DFT results

- Co1 La1 Pt1 Si2 (space group P4/nmm): GGA-PBEsol unit cell volume 168.1 Å³, number of formula units Z 2
- Nb1 S4 Ta1 (space group I4$_{1}$md): r2SCAN meta-GGA unit cell volume 487.1 Å³, number of atoms in the cell 24
- F6 Ra1 Sr2 (space group I4/mmm): PET-MAD-S 1.6+D3(BJ) (machine-learned potential) unit cell volume (Z = 2) 320.8 Å³
- Ir1 Pd3 Si4 (space group Pm): MACE-MPA-0 (machine-learned potential) unit cell volume (8 atoms) 117.8 Å³
- Ti1 V3 (space group P4/mmm): GGA-PBEsol unit cell volume (4 atoms) 54.99 Å³, volume per atom 13.75 Å³
- O2 Se1 (space group P2$_{1}$2$_{1}$2$_{1}$): r²SCAN+rVV10 unit cell volume 173.0 Å³, number of atoms in the cell 12
- Ca1 Ge1 Li2 Se4 (space group I-42m): mBEEF (remark: doubtful: it relaxed to a cell whose proportions differ from the given one's by over 8%) unit cell volume 373.3 Å³, number of formula units Z 2
- Pb1 Sc3 (space group P6$_{3}$/mmc): r2SCAN meta-GGA unit cell volume 188.1 Å³, number of atoms in the cell 8
- Hf4PdC3 (space group R-3m): r2SCAN meta-GGA unit cell volume (hexagonal axes) 338.9 Å³, number of formula units Z 3
- Al1 B1 Ga3 P5 (space group R3m): PET-MAD-S 1.6+D3(BJ) (machine-learned potential) unit cell volume (hexagonal axes) 548.5 Å³, number of atoms in the cell 30
- Ga2 O1 Si1 (space group Fdd2): SevenNet-l3i5 (machine-learned potential) unit cell volume 539.2 Å³, number of atoms in the cell 32
- Au1 Ba2 Cl1 O2 (space group R-3m): r2SCAN meta-GGA unit cell volume (hexagonal axes, 18 atoms) 468.0 Å³
- Mo1 Nb1 Se4 (space group Cm): GFN1-xTB (tight binding) unit cell volume (12 atoms) 219.9 Å³
- face-centered tetragonal In: SCAN unit cell volume (2 atoms) 52.14 Å³
- Al1 In1 O6 Zn3 (space group R3m): r2SCAN meta-GGA unit cell volume (hexagonal axes) 377.8 Å³, number of atoms in the cell 33
- Cl6 Cs1 In1 Zn1 (space group P312): r2SCAN meta-GGA unit cell volume 285.7 Å³, number of atoms in the cell 9
- Al3 Ga2 N6 Sc1 (space group P3m1): PET-OMAD-S (machine-learned potential) unit cell volume (Z = 1) 136.4 Å³
- C1 K2 S1 Sn2 (space group P3m1): DFT-LDA unit cell volume 140.0 Å³, number of formula units Z 1
- Sc3Rh2Pt (space group P4/mmm): HSE03 unit cell volume 101.6 Å³, number of atoms in the cell 6
- Al2SbAs (space group P-4m2): SevenNet-0 (machine-learned potential) unit cell volume 106.2 Å³, number of formula units Z 1
- Cu4 Te4 Ti1 (space group I-42m): PET-OMAD-S (machine-learned potential) unit cell volume 417.1 Å³, number of atoms in the cell 18
- CoMn (space group Pm-3m): r2SCAN meta-GGA unit cell volume 22.92 Å³, number of atoms in the cell 2
- Hg1 O3 Si1 (space group C2/m): GGA-PBEsol unit cell volume 233.5 Å³, number of formula units Z 4
- S1 Te2 Zn3 (space group P-3m1): MS-B86bl unit cell volume (6 atoms) 125.1 Å³